With a learned potential, harmonic, on a structure that the potential relaxed and DFT didn't, we obtain for orthorhombic RhNb7S16 [No. 51] an ω_upper/ω_lower of the lowest phonon gap (MLIP, 1 if none) of 1.06, a zero-point energy from a machine-learned potential of 47.6 meV atom⁻¹ and a MLIP vibrational entropy S_vib at 298 K of 583 J/(mol K).
Calculations on orthorhombic Dy3GaO6 [No. 36] with a learned potential, harmonic, on a structure that the potential relaxed and DFT didn't yield an ω_upper/ω_lower of the lowest phonon gap (MLIP, 1 if none) of 1.01, a zero-point energy from a machine-learned potential of 60.0 meV atom⁻¹ and a MLIP vibrational entropy S_vib at 298 K of 215 J/(mol K).
Calculations on Zn8Ti7SiN16 [P1] with a learned potential, harmonic, on a structure that the potential relaxed and DFT didn't yield an ω_upper/ω_lower of the lowest phonon gap (MLIP, 1 if none) of 1.03, a zero-point energy from a machine-learned potential of 75.4 meV atom⁻¹ and a MLIP vibrational entropy S_vib at 298 K of 554 J/(mol K).
Calculations on TiTa2Co9 [P-3m1] with a learned potential, harmonic, on a structure that the potential relaxed and DFT didn't yield an ω_upper/ω_lower of the lowest phonon gap (MLIP, 1 if none) of 1, a zero-point energy from a machine-learned potential of 37.5 meV atom⁻¹ and a MLIP vibrational entropy S_vib at 298 K of 336 J/(mol K).
With a learned potential, harmonic, on a structure that the potential relaxed and DFT didn't, we obtain for tetragonal ZnGa4 [No. 139] an ω_upper/ω_lower of the lowest phonon gap (MLIP, 1 if none) of 1, a zero-point energy from a machine-learned potential of 19.1 meV atom⁻¹ and a MLIP vibrational entropy S_vib at 298 K of 231.5 J/(mol K).
Calculations on rhombohedral InIrO [No. 148] with PET-MAD, harmonic, on a structure that the potential relaxed and DFT didn't yield an ω_upper/ω_lower of the lowest phonon gap (MLIP, 1 if none) of 1.04, a zero-point energy from a machine-learned potential of 43.1 meV atom⁻¹ and a MLIP vibrational entropy S_vib at 298 K of 89.1 J/(mol K).
Calculations on orthorhombic Lu2ZnO4 [No. 62] with PET-MAD, harmonic, on a structure that the potential relaxed and DFT didn't yield an ω_upper/ω_lower of the lowest phonon gap (MLIP, 1 if none) of 1.05, a zero-point energy from a machine-learned potential of 55.9 meV atom⁻¹ and a MLIP vibrational entropy S_vib at 298 K of 163.8 J/(mol K).
Calculations on YCu3O3 [P2/c] with PET-MAD, harmonic, on a structure that the potential relaxed and DFT didn't yield an ω_upper/ω_lower of the lowest phonon gap (MLIP, 1 if none) of 1, a zero-point energy from a machine-learned potential of 53.6 meV atom⁻¹ and a MLIP vibrational entropy S_vib at 298 K of 191.1 J/(mol K).